DFT results

- AlB2-type ZrB$_2$: r2SCAN interband contribution to ε$_2$ at 3 eV 14, interband contribution to ε$_2$ at 5 eV 8.3
- MgFePt2 (space group P4/mmm): r2SCAN interband contribution to ε$_2$ at 0.5 eV 64, interband contribution to ε$_2$ at 0.75 eV 48, interband contribution to ε$_2$ at 1 eV 40, interband contribution to ε$_2$ at 1.25 eV 44, interband contribution to ε$_2$ at 1.5 eV 42, interband contribution to ε$_2$ at 2 eV 36
- cubic Fr$_2$MnI$_6$ (space group #225): r2SCAN+U+rVV10 interband contribution to ε$_2$ at 0.5 eV 20, interband contribution to ε$_2$ at 0.75 eV 14, interband contribution to ε$_2$ at 1 eV 3.9, interband contribution to ε$_2$ at 1.25 eV 1.3, interband contribution to ε$_2$ at 1.5 eV 0.88, interband contribution to ε$_2$ at 2 eV 0.29
- rhombohedral Sc$_3$Zr$_3$TiN$_8$ (space group #166): r2SCAN interband contribution to ε$_2$ at 3 eV 9.6, interband contribution to ε$_2$ at 5 eV 8.0
- tetragonal Sc$_2$MgRh$_5$B$_2$ (space group #127): r2SCAN interband contribution to ε$_2$ at 0.5 eV 51, interband contribution to ε$_2$ at 0.75 eV 27, interband contribution to ε$_2$ at 1 eV 24, interband contribution to ε$_2$ at 1.25 eV 22, interband contribution to ε$_2$ at 1.5 eV 22, interband contribution to ε$_2$ at 2 eV 20
- LuPd2Si2 (space group I4/mmm): r2SCAN interband contribution to ε$_2$ at 0.5 eV 34, interband contribution to ε$_2$ at 0.75 eV 32, interband contribution to ε$_2$ at 1 eV 31, interband contribution to ε$_2$ at 1.25 eV 23, interband contribution to ε$_2$ at 1.5 eV 16, interband contribution to ε$_2$ at 2 eV 12
- AgAu6Zn2 (space group C2/m): r2SCAN interband contribution to ε$_2$ at 3 eV 7.6, interband contribution to ε$_2$ at 5 eV 4.3
- orthorhombic Nb$_2$Ru$_3$Ir$_3$ (space group #47): r2SCAN interband contribution to ε$_2$ at 0.5 eV 62, interband contribution to ε$_2$ at 0.75 eV 46, interband contribution to ε$_2$ at 1 eV 39, interband contribution to ε$_2$ at 1.25 eV 35, interband contribution to ε$_2$ at 1.5 eV 26, interband contribution to ε$_2$ at 2 eV 35
- monoclinic Sn$_6$AsTe$_3$S$_2$ (space group #12): r2SCAN+rVV10 interband contribution to ε$_2$ at 0.5 eV 25, interband contribution to ε$_2$ at 0.75 eV 9.8, interband contribution to ε$_2$ at 1 eV 11, interband contribution to ε$_2$ at 1.25 eV 26, interband contribution to ε$_2$ at 1.5 eV 46, interband contribution to ε$_2$ at 2 eV 48
- orthorhombic ScZr (space group #59): r2SCAN interband contribution to ε$_2$ at 0.5 eV 48, interband contribution to ε$_2$ at 0.75 eV 43, interband contribution to ε$_2$ at 1 eV 34, interband contribution to ε$_2$ at 1.25 eV 29, interband contribution to ε$_2$ at 1.5 eV 23, interband contribution to ε$_2$ at 2 eV 23
- rhombohedral Mg$_3$Pd$_2$In$_2$ (space group #166): r2SCAN interband contribution to ε$_2$ at 0.5 eV 39, interband contribution to ε$_2$ at 0.75 eV 24, interband contribution to ε$_2$ at 1 eV 21, interband contribution to ε$_2$ at 1.25 eV 23, interband contribution to ε$_2$ at 1.5 eV 16, interband contribution to ε$_2$ at 2 eV 20
- SmPd₂Ge (space group Pnma): r2SCAN interband contribution to ε$_2$ at 0.5 eV 49, interband contribution to ε$_2$ at 0.75 eV 35, interband contribution to ε$_2$ at 1 eV 30, interband contribution to ε$_2$ at 1.25 eV 27, interband contribution to ε$_2$ at 1.5 eV 25, interband contribution to ε$_2$ at 2 eV 23
- hexagonal ReIr (space group #187): r2SCAN interband contribution to ε$_2$ at 0.5 eV 16, interband contribution to ε$_2$ at 0.75 eV 19, interband contribution to ε$_2$ at 1 eV 23, interband contribution to ε$_2$ at 1.25 eV 21, interband contribution to ε$_2$ at 1.5 eV 20, interband contribution to ε$_2$ at 2 eV 23
- Y2AgGa9 (space group P4/mmm): r2SCAN interband contribution to ε$_2$ at 3 eV 14, interband contribution to ε$_2$ at 5 eV 5.3
- rhombohedral Sc$_3$Ni$_7$Cu$_2$ (space group #166): r2SCAN interband contribution to ε$_2$ at 0.5 eV 114, interband contribution to ε$_2$ at 0.75 eV 85, interband contribution to ε$_2$ at 1 eV 56, interband contribution to ε$_2$ at 1.25 eV 36, interband contribution to ε$_2$ at 1.5 eV 34, interband contribution to ε$_2$ at 2 eV 22
- monoclinic Ag$_5$Al$_6$ (space group #12): r2SCAN interband contribution to ε$_2$ at 0.5 eV 145, interband contribution to ε$_2$ at 0.75 eV 96, interband contribution to ε$_2$ at 1 eV 74, interband contribution to ε$_2$ at 1.25 eV 50, interband contribution to ε$_2$ at 1.5 eV 43, interband contribution to ε$_2$ at 2 eV 26
- trigonal Hf$_4$CNS$_2$ (space group #164): r2SCAN interband contribution to ε$_2$ at 0.5 eV 37, interband contribution to ε$_2$ at 0.75 eV 23, interband contribution to ε$_2$ at 1 eV 20, interband contribution to ε$_2$ at 1.25 eV 26, interband contribution to ε$_2$ at 1.5 eV 23, interband contribution to ε$_2$ at 2 eV 16
- SrTiRhP2 (space group I-4m2): r2SCAN interband contribution to ε$_2$ at 0.5 eV 16, interband contribution to ε$_2$ at 0.75 eV 21, interband contribution to ε$_2$ at 1 eV 18, interband contribution to ε$_2$ at 1.25 eV 14, interband contribution to ε$_2$ at 1.5 eV 13, interband contribution to ε$_2$ at 2 eV 9.6
- Pb6Se5 (space group C2/m): r2SCAN+rVV10 interband contribution to ε$_2$ at 0.5 eV 28, interband contribution to ε$_2$ at 0.75 eV 29, interband contribution to ε$_2$ at 1 eV 26, interband contribution to ε$_2$ at 1.25 eV 17, interband contribution to ε$_2$ at 1.5 eV 12, interband contribution to ε$_2$ at 2 eV 15
- MgPt6Zn5 (space group Immm): r2SCAN interband contribution to ε$_2$ at 3 eV 10, interband contribution to ε$_2$ at 5 eV 6.4
- tetragonal SrTiIr$_2$Al (space group #119): r2SCAN interband contribution to ε$_2$ at 0.5 eV 66, interband contribution to ε$_2$ at 0.75 eV 30, interband contribution to ε$_2$ at 1 eV 27, interband contribution to ε$_2$ at 1.25 eV 23, interband contribution to ε$_2$ at 1.5 eV 16, interband contribution to ε$_2$ at 2 eV 21
- orthorhombic Rh$_2$SnBi (space group #26): r2SCAN interband contribution to ε$_2$ at 3 eV 14, interband contribution to ε$_2$ at 5 eV 11
- trigonal Co$_2$NiSb$_6$ (space group #162): r2SCAN interband contribution to ε$_2$ at 3 eV 20, interband contribution to ε$_2$ at 5 eV 6.6
- hexagonal Ti$_3$RhPdIn$_3$ (space group #174): r2SCAN interband contribution to ε$_2$ at 3 eV 15, interband contribution to ε$_2$ at 5 eV 9.5
- monoclinic Y$_4$PtAsS$_2$ (space group #10): r2SCAN interband contribution to ε$_2$ at 0.5 eV 48, interband contribution to ε$_2$ at 0.75 eV 27, interband contribution to ε$_2$ at 1 eV 14, interband contribution to ε$_2$ at 1.25 eV 7.1, interband contribution to ε$_2$ at 1.5 eV 6.3, interband contribution to ε$_2$ at 2 eV 4.1
- rhombohedral YZrZn$_{17}$ (space group #160): r2SCAN interband contribution to ε$_2$ at 0.5 eV 65, interband contribution to ε$_2$ at 0.75 eV 59, interband contribution to ε$_2$ at 1 eV 42, interband contribution to ε$_2$ at 1.25 eV 31, interband contribution to ε$_2$ at 1.5 eV 27, interband contribution to ε$_2$ at 2 eV 28
- cubic CaB$_{12}$ (space group #225): r2SCAN interband contribution to ε$_2$ at 0.5 eV 0.18, interband contribution to ε$_2$ at 0.75 eV 2.4, interband contribution to ε$_2$ at 1 eV 4.7, interband contribution to ε$_2$ at 1.25 eV 19, interband contribution to ε$_2$ at 1.5 eV 18, interband contribution to ε$_2$ at 2 eV 11
- TaNbC (space group C2/m): r2SCAN interband contribution to ε$_2$ at 0.5 eV 52, interband contribution to ε$_2$ at 0.75 eV 46, interband contribution to ε$_2$ at 1 eV 36, interband contribution to ε$_2$ at 1.25 eV 28, interband contribution to ε$_2$ at 1.5 eV 24, interband contribution to ε$_2$ at 2 eV 21
- CaNbRh (space group P4/nmm): r2SCAN+rVV10 interband contribution to ε$_2$ at 3 eV 12, interband contribution to ε$_2$ at 5 eV 8.7
- tetragonal Mg$_3$Rh$_4$Ga (space group #123): r2SCAN interband contribution to ε$_2$ at 0.5 eV 34, interband contribution to ε$_2$ at 0.75 eV 25, interband contribution to ε$_2$ at 1 eV 19, interband contribution to ε$_2$ at 1.25 eV 11, interband contribution to ε$_2$ at 1.5 eV 10, interband contribution to ε$_2$ at 2 eV 14
- orthorhombic Ca$_2$Ru$_2$Rh$_3$B$_4$ (space group #69): r2SCAN interband contribution to ε$_2$ at 3 eV 10, interband contribution to ε$_2$ at 5 eV 7.3
- tetragonal Ca$_2$PdZn$_3$Al$_4$ (space group #115): r2SCAN interband contribution to ε$_2$ at 3 eV 12, interband contribution to ε$_2$ at 5 eV 5.2